Simulation summary

r2SCAN run on SnO2 [Fd-3m] finished: conventional cell volume = 680.6 Å³, number of atoms in the cell = 24
PET-OMat-S (machine-learned potential) run on Zr3TiAu4Al4 [C2/m] finished: conventional cell volume (24 atoms) = 432.0 Å³
r2SCAN+U run on Fe4Al3CrO12 [R3] finished: conventional cell volume (hexagonal axes) = 570.6 Å³, number of atoms in the cell = 60
PBEsol run on Nb3GeN [Cmcm] finished: conventional cell volume = 283.8 Å³, number of formula units Z = 4, volume per atom = 14.19 Å³
PBEsol run on Y4O [C2/c] finished: conventional cell volume (20 atoms) = 545.4 Å³
r2SCAN run on La4Ir2Au [Pnma] finished: conventional cell volume (Z = 4) = 815.9 Å³, volume per atom = 29.14 Å³
LAK run on MgBa2TeO6 [Fm-3m] finished: conventional cell volume (Z = 4) = 549.2 Å³
mBEEF run on NaAcPH [P4/nmm] finished: conventional cell volume = 166.1 Å³, number of formula units Z = 2
PBEsol run on Ti3Co2Cu2 [I4/mmm] finished: conventional cell volume (14 atoms) = 180.1 Å³
HSE06 run on Nb2BSb [P63/mmc] finished: conventional cell volume (Z = 2) = 129.5 Å³
PBEsol+D4 run on MgCdS2 [P-4m2] finished: conventional cell volume = 92.68 Å³, number of atoms in the cell = 4
PET-OMat-S (machine-learned potential) run on Ge7Sn [P3m1] finished: conventional cell volume (8 atoms) = 204.1 Å³
HSE06 run on Pd2AuZn [Cmmm] finished: conventional cell volume = 121.7 Å³, number of atoms in the cell = 8
r2SCAN run on Y6CuSe3S2 [C2/m] finished: conventional cell volume = 552.7 Å³, number of formula units Z = 2, volume per atom = 23.03 Å³
PBEsol run on Ti2O3 [P-4m2] finished: conventional cell volume = 45.00 Å³, number of formula units Z = 1
r2SCAN run on Mo2IrRh [I4/mmm] finished: conventional cell volume (Z = 2) = 116.9 Å³
MACE-MPA-0+D3(BJ) (machine-learned potential) run on Li2SnGeBr6 [R3] finished: conventional cell volume (hexagonal axes, 30 atoms) = 824.9 Å³, volume per atom = 27.50 Å³
r2SCAN run on BaCaZnGa2GeO8 [Pc] finished: conventional cell volume (28 atoms) = 391.7 Å³
PBEsol run on GeSi5 [P3m1] finished: conventional cell volume = 122.7 Å³, number of atoms in the cell = 6
PET-MAD-S 1.6 (machine-learned potential) run on Ga4P3As [Amm2] finished: conventional cell volume = 333.5 Å³, number of formula units Z = 2, volume per atom = 20.85 Å³
PBE+U run on CaCdCr2O6 [Pmc21] finished: conventional cell volume = 218.6 Å³, number of atoms in the cell = 20, volume per atom = 10.93 Å³
r2SCAN run on Cs2K2Mg4SbP3 [I4mm] finished: conventional cell volume = 708.5 Å³, number of formula units Z = 2
PET-MAD-S 1.6 (machine-learned potential) run on SnSi2Ge3 [Imm2] finished: conventional cell volume = 282.6 Å³, number of formula units Z = 2, volume per atom = 23.55 Å³
r2SCAN+rVV10 run on CaZnBr2 [R-3m] finished: conventional cell volume (hexagonal axes) = 472.1 Å³, number of atoms in the cell = 12
r2SCAN run on BaAlIrO6 [P312] finished: conventional cell volume = 128.5 Å³, number of atoms in the cell = 9
mBEEF run on infinite-layer LaNiO2 (remark: doubtful) finished: conventional cell volume = 52.60 Å³, number of formula units Z = 1
RPBE run on KNaTa2S6 [P4/mmm] finished: conventional cell volume (10 atoms) = 232.1 Å³
r2SCAN+U run on CaNiSi2O6 [C2/c] finished: conventional cell volume = 437.2 Å³, number of formula units Z = 4, volume per atom = 10.93 Å³
PBEsol run on ZrTiSi2 [Pmmn] finished: conventional cell volume (8 atoms) = 129.5 Å³
r2SCAN+rVV10 run on Cs4Zr15C12S6 [P-3] finished: conventional cell volume = 963.5 Å³, number of atoms in the cell = 37, volume per atom = 26.04 Å³
r2SCAN+rVV10 run on K8Hg3CdTe4 [Pm-3m] finished: conventional cell volume = 552.6 Å³, number of atoms in the cell = 16
r2SCAN run on LiCaPd [Pnma] finished: conventional cell volume = 250.2 Å³, number of formula units Z = 4